First-principles data

Crystal, Theory, Remark, Result
Mo0.25W0.75Te2 on MoSe2, r²SCAN+rVV10 with HSE06 band edges, this method failed a lab check: barrier for holes, valence band offset ΔEv (positive if lower in Mo0.25W0.75Te2) -0.727 eV
SnSe2/In2Se3-oct heterobilayer, r²SCAN+rVV10 with HSE06 band edges, this method failed a lab check: barrier for holes, valence band offset ΔEv (positive if lower in SnSe2) -0.373 eV
GaTe/HfSSe heterobilayer, r²SCAN+rVV10 with HSE06 band edges, this method failed a lab check: barrier for holes, valence band offset ΔEv (positive if lower in GaTe) -0.501 eV
In2Se3-tet/Bi2Se3 heterobilayer, r²SCAN+rVV10 with HSE06 band edges, "unreliable, as it has next to no gap; this method failed a lab check: barrier for holes", valence band offset ΔEv (positive if lower in In2Se3-tet) -0.827 eV
PbI2/Sb2Te3 heterobilayer, r²SCAN+rVV10 with HSE06 band edges, this method failed a lab check: barrier for holes, valence band offset ΔEv (positive if lower in PbI2) 1.639 eV
HfS3/SnS heterobilayer, r²SCAN+rVV10 with HSE06 band edges, this method failed a lab check: barrier for holes, valence band offset ΔEv (positive if lower in HfS3) 1.371 eV
Mo0.5W0.5S2 on SnSe2, r²SCAN+rVV10 with HSE06 band edges, this method failed a lab check: barrier for holes, valence band offset ΔEv (positive if lower in Mo0.5W0.5S2) -0.442 eV
MoSe2 on GaS, r²SCAN+rVV10 with HSE06 band edges, this method failed a lab check: barrier for holes, valence band offset ΔEv (positive if lower in MoSe2) -1.201 eV
WSTe on PdS2, r²SCAN+rVV10 with HSE06 band edges, this method failed a lab check: barrier for holes, valence band offset ΔEv (positive if lower in WSTe) -1.535 eV
Mo0.75W0.25Te2/MoTeS heterobilayer, r²SCAN+rVV10 with HSE06 band edges, this method failed a lab check: barrier for holes, valence band offset ΔEv (positive if lower in Mo0.75W0.25Te2) -1.08 eV
arsenene/SnSe heterobilayer, r²SCAN+rVV10 with HSE06 band edges, this method failed a lab check: barrier for holes, valence band offset ΔEv (positive if lower in arsenene) 0.930 eV